Q: What does DFT (r2SCAN) give for tetragonal In1 Na1 O8 W2 (space group I-4)?
A: The unit cell volume is 287.0 Å³ and the number of atoms in the cell is 24.

Q: What does DFT (PBE) give for CsCl-type TiZn?
A: The unit cell volume (Z = 1) is 31.17 Å³.